C2 Si1 Y4 (001) (Cmcm) by r2SCAN+rVV10 => surface energy per unit area 1.3 J m⁻²
Ce1 N4 Zr2 (023) (Cmcm) by r²SCAN => surface energy per unit area 1.5 J m⁻²
Zr5Ga2C3 (R-3m), (01-12) surface, ending in Ga over Zr, Zr, C and ZrC by r²SCAN => surface energy per unit area 1.8 J m⁻²
cubic SrTiO3 (Pm-3m), (110) surface by r2SCAN+rVV10 (remark: may be polar) => surface energy per unit area 4.0 J m⁻²
MgZr3Zn4 (I4/mmm), (100) surface by r²SCAN => surface energy per unit area 1.6 J m⁻²
PbYBiZrO6 (P4bm), (001) surface by r2SCAN+rVV10 (remark: may be polar) => surface energy per unit area 0.5 J m⁻²
Ca1 In3 (111) (Pm-3m) by r²SCAN => surface energy per unit area 0.6 J m⁻²
Fe1 Si2 (331) (Fm-3m) by r²SCAN (remark: perhaps lowered by a distortion) => surface energy per unit area 1.6 J m⁻²
Rh6 Si4 Sr1 (10-10) (P-6m2) by r²SCAN => surface energy per unit area 1.9 J m⁻²
Ge3 In2 Mg3 (100) (Pnma), different surface termination by r²SCAN => surface energy per unit area 0.6 J m⁻²
As1 Co1 La1 N1 (101) (P4/nmm), La-terminated, with Co beneath by r²SCAN => surface energy per unit area 1.4 J m⁻²
As1 Ba1 Mg1 P1 Sr1 (100) (Cmc2_1), As1 Ba1 Mg1 P1 Sr1-terminated, with As1 Ba1 Mg1 P1 Sr1 beneath by r2SCAN+rVV10 => surface energy per unit area 1.0 J m⁻²